{"compound": "Cu₂ZnSiTeS₃", "space_group": "Cm, No. 8", "system": "P at the Si position", "method": "r2SCAN with HSE06 band edges", "charge-state transition level (+1/0) referenced to the VBM [eV]": 0.88, "charge-state transition level (+1/0) under the CBM [eV]": 0.97, "charge-state transition level (0/-1) referenced to the VBM [eV]": 1.09, "charge-state transition level (0/-1) under the CBM [eV]": 0.76}
{"compound": "CsTaB₂O₆", "space_group": "Pmn2₁, No. 31", "system": "O self-interstitial", "method": "r2SCAN with HSE06 band edges", "charge-state transition level (+2/+1) referenced to the VBM [eV]": 0.63, "charge-state transition level (+2/+1) under the CBM [eV]": 4.31, "charge-state transition level (+1/0) referenced to the VBM [eV]": 1.51, "charge-state transition level (+1/0) under the CBM [eV]": 3.42, "charge-state transition level (0/-2) referenced to the VBM [eV]": 2.10, "charge-state transition level (0/-2) under the CBM [eV]": 2.83}
{"compound": "CdAlSbTe", "space_group": "R3m", "system": "Al on Cd's site", "method": "HSE", "charge-state transition level (+1/0) referenced to the VBM [eV]": 1.77, "charge-state transition level (+1/0) under the CBM [eV]": 0.01}
{"compound": "ScIn(BO3)2", "space_group": "R-3", "system": "In vacancy", "method": "HSE", "charge-state transition level (+1/0) referenced to the VBM [eV]": 1.00, "charge-state transition level (+1/0) under the CBM [eV]": 4.98, "charge-state transition level (-2/-3) referenced to the VBM [eV]": 1.66, "charge-state transition level (-2/-3) under the CBM [eV]": 4.32}
{"compound": "kyanite (Al2SiO5)", "space_group": "P-1", "system": "N on O's site, site 2i at 0.26 0.5 0.72", "method": "HSE", "charge-state transition level (+3/+2) referenced to the VBM [eV]": 0.40, "charge-state transition level (+3/+2) under the CBM [eV]": 7.32, "charge-state transition level (0/-1) referenced to the VBM [eV]": 3.16, "charge-state transition level (0/-1) under the CBM [eV]": 4.56}
{"compound": "CaAs₂O₆", "space_group": "P3̄1m, No. 162", "system": "W at the As position", "method": "HSE", "charge-state transition level (+1/0) referenced to the VBM [eV]": 3.50, "charge-state transition level (+1/0) under the CBM [eV]": 2.21}
{"compound": "amorphous La2O3", "system": "Al on La's site, mean over sites", "method": "HSE", "remark": "this method failed its lab check; a learned potential made the glass; the carrier often lies away from the defect", "charge-state transition level (+1/0) referenced to the VBM [eV]": 0.76, "charge-state transition level (+1/0) under the CBM [eV]": 4.00, "charge-state transition level (0/-1) referenced to the VBM [eV]": 4.09, "charge-state transition level (0/-1) under the CBM [eV]": 0.67}
{"compound": "beta-SiC", "system": "Co at the C position", "method": "DD-RSH-CAM", "remark": "further charges may be stable", "charge-state transition level (+3/+2) referenced to the VBM [eV]": 0.67, "charge-state transition level (+3/+2) under the CBM [eV]": 1.79}
{"compound": "Cs₃Pr₂PmS₆", "space_group": "C2/m, No. 12", "system": "Cs-on-Pr antisite", "method": "r2SCAN+rVV10 with HSE06 band edges", "remark": "further charges may be stable; 4f levels left out", "charge-state transition level (-1/-2) referenced to the VBM [eV]": 1.10, "charge-state transition level (-1/-2) under the CBM [eV]": 1.90}
{"compound": "CH₁₀AlFN₂O₆P₂", "space_group": "Cmcm, No. 63", "system": "O vacancy, 16h position, fractional coordinates 0.08, 0.16, 0.57", "method": "DD-RSH-CAM", "remark": "further charges may be stable", "charge-state transition level (+2/+1) referenced to the VBM [eV]": 3.49, "charge-state transition level (+2/+1) under the CBM [eV]": 6.62, "charge-state transition level (+1/0) referenced to the VBM [eV]": 4.83, "charge-state transition level (+1/0) under the CBM [eV]": 5.28}
{"compound": "ordered AgIn₀.₅Ga₀.₅O₂", "space_group": "P3̄m1, No. 164", "system": "In-on-Ag antisite", "method": "r2SCAN with HSE06 band edges", "remark": "further charges may be stable", "charge-state transition level (+2/+1) referenced to the VBM [eV]": 0.90, "charge-state transition level (+2/+1) under the CBM [eV]": 0.85, "charge-state transition level (+1/0) referenced to the VBM [eV]": 1.25, "charge-state transition level (+1/0) under the CBM [eV]": 0.50}
{"compound": "bixbyite In₂O₃", "system": "O vacancy", "method": "HSE", "remark": "at or just beyond a band edge in HSE06", "charge-state transition level (+1/0) referenced to the VBM [eV]": 2.70, "charge-state transition level (+1/0) under the CBM [eV]": -0.09}
{"compound": "Sr₂GeO₄", "space_group": "Fddd, No. 70", "system": "Ge vacancy", "method": "HSE", "charge-state transition level (0/-2) referenced to the VBM [eV]": 3.34, "charge-state transition level (0/-2) under the CBM [eV]": 1.89, "charge-state transition level (-2/-3) referenced to the VBM [eV]": 4.11, "charge-state transition level (-2/-3) under the CBM [eV]": 1.12, "charge-state transition level (-3/-4) referenced to the VBM [eV]": 4.15, "charge-state transition level (-3/-4) under the CBM [eV]": 1.08}
{"compound": "K2NiF4-type Ca₂SiO₄", "space_group": "I4/mmm, No. 139", "system": "Fe at the Ca position", "method": "r2SCAN with HSE06 band edges", "charge-state transition level (-1/-2) referenced to the VBM [eV]": 5.73, "charge-state transition level (-1/-2) under the CBM [eV]": 0.40}
{"compound": "Y₄C₇", "space_group": "P2₁/c, No. 14", "system": "interstitial H atom", "method": "r2SCAN with HSE06 band edges", "charge-state transition level (+1/0) referenced to the VBM [eV]": 1.17, "charge-state transition level (+1/0) under the CBM [eV]": 0.01}
{"compound": "Ba₃In₂O₆", "space_group": "I4/mmm, No. 139", "system": "N at the O position, Wyckoff site 8g, x = 0, y = 0.5, z = 0.08", "method": "r2SCAN with HSE06 band edges", "charge-state transition level (+1/0) referenced to the VBM [eV]": 0.59, "charge-state transition level (+1/0) under the CBM [eV]": 1.50, "charge-state transition level (0/-1) referenced to the VBM [eV]": 1.94, "charge-state transition level (0/-1) under the CBM [eV]": 0.16}